{"compound": "Ag2Cd3Br8", "space_group": "R-3m", "method": "r2SCAN+rVV10", "unit cell volume (hexagonal axes) [Å³]": 1101, "number of atoms in the cell": 39}
{"compound": "Cu2CoAl", "space_group": "P-3m1", "method": "PBE", "volume of the unit cell (Z = 1) [Å³]": 50.15}